| Compound | Space group | experiment | Method | Result |
|---|---|---|---|---|
| Mo₇Hf | Im-3m, #229 | - | DFT (r2SCAN) | C11 445 GPa; C12 148 GPa; C44 88.3 GPa |
| In4Te3Se | P2/c | - | r2SCAN+rVV10 | C44 20.5 GPa; C55 17.9 GPa; C66 16.7 GPa; C15 -2.8 GPa; C25 2.6 GPa; C35 1.4 GPa |
| Sr2SnSi | Amm2 | - | DFT (r2SCAN) | C11 80.0 GPa; C12 23.8 GPa; C13 22.1 GPa; C22 78.0 GPa; C23 22.3 GPa; C33 73.7 GPa |
| Li₂SO₄·H₂O | P2₁, #4 | - | DFT (r2SCAN) | C44 29.7 GPa; C55 18.6 GPa; C66 15.4 GPa; C15 -2.9 GPa; C25 3.6 GPa; C35 2.0 GPa |
| UFeKS₃ | Cmcm, #63 | - | DFT (r2SCAN) | C11 86.7 GPa; C12 17.0 GPa; C13 6.9 GPa; C22 40.4 GPa; C23 13.7 GPa; C33 94.5 GPa |
| Cu3GeSeS3 | Cm | - | DFT (r2SCAN) | C46 -0.1 GPa |
| AlZn₂Au₆ | C2/m, #12 | - | DFT (r2SCAN) | C11 158 GPa; C12 97.2 GPa; C13 103 GPa; C22 170 GPa; C23 133 GPa; C33 166 GPa |
| ZnTi₂C MAX phase | - | - | DFT (r2SCAN) | C11 293 GPa; C12 82.4 GPa; C13 55.5 GPa; C33 233 GPa; C44 46.2 GPa |
| Al₂PtLaSi | I4mm, #107 | - | DFT (r2SCAN) | C11 179 GPa; C12 62.6 GPa; C13 70.9 GPa; C33 195 GPa; C44 70.6 GPa; C66 67.4 GPa |
| TiBa₂Se₂S₂ | I4/mmm, #139 | - | r2SCAN+rVV10 | C11 113 GPa; C12 45.8 GPa; C13 28.4 GPa; C33 105 GPa; C44 20.5 GPa; C66 43.0 GPa |
| In₂PtSr₂ | C2/m, #12 | - | DFT (r2SCAN) | C44 25.5 GPa; C55 23.5 GPa; C66 16.9 GPa; C15 -2.9 GPa; C25 6.0 GPa; C35 -1.0 GPa |
| ordered Sc₃AsTe₁.₅S₀.₅ | C2/m, #12 | - | DFT (r2SCAN) | C11 173 GPa; C12 29.8 GPa; C13 37.7 GPa; C22 146 GPa; C23 62.9 GPa; C33 139 GPa |
| Al₂BaS₄ | Cccm, #66 | - | r2SCAN+rVV10 | C44 20.7 GPa; C55 17.5 GPa; C66 24.9 GPa |
| Ga₂Sr₅N₄ | Cmce, #64 | - | DFT (r2SCAN) | C11 111 GPa; C12 34.3 GPa; C13 24.6 GPa; C22 114 GPa; C23 34.7 GPa; C33 101 GPa |
| NbFeSr₄O₈ | Cmmm, #65 | - | r2SCAN+U | C11 221 GPa; C12 86.3 GPa; C13 80.4 GPa; C22 238 GPa; C23 86.2 GPa; C33 220 GPa |
| SrCu2(BO3)2 | I-42m | C11 258 GPa (tetragonal, low temperature) | r2SCAN and HSE06 | C11 242 GPa; C12 83.4 GPa; C13 38.8 GPa; C33 65.8 GPa; C44 7.4 GPa; C66 94.7 GPa |
| BaBr2F8 | I-4 | - | DFT (r2SCAN) | C16 -6.6 GPa |
| SnCu₃SeS₃ | Cm, #8 | - | DFT (r2SCAN) | C11 124 GPa; C12 43.9 GPa; C13 65.5 GPa; C22 119 GPa; C23 66.6 GPa; C33 102 GPa |
| Y2CoPt | Pmc21 | - | DFT (r2SCAN) | C11 119 GPa; C12 71.2 GPa; C13 71.7 GPa; C22 111 GPa; C23 60.4 GPa; C33 116 GPa |
| BiNb₅ | Cmmm, #65 | - | DFT (r2SCAN) | C11 236 GPa; C12 132 GPa; C13 121 GPa; C22 249 GPa; C23 126 GPa; C33 243 GPa |
| Sr₂SbAs₂ | P4/mbm, #127 | - | r2SCAN+rVV10 | C11 57.8 GPa; C12 55.6 GPa; C13 36.9 GPa; C33 78.2 GPa; C44 24.3 GPa; C66 25.6 GPa |
| La3Cu2Si4 | C2/m | - | DFT (r2SCAN) | C44 69.2 GPa; C55 58.4 GPa; C66 67.0 GPa; C15 -13.3 GPa; C25 4.5 GPa; C35 -13.8 GPa |
| CaCu4Al | Cmmm | - | DFT (r2SCAN) | C44 40.9 GPa; C55 54.3 GPa; C66 40.2 GPa |
| Y5SbS5 | C2/m | - | r2SCAN+rVV10 | C11 134 GPa; C12 21.5 GPa; C13 45.2 GPa; C22 190 GPa; C23 23.7 GPa; C33 153 GPa |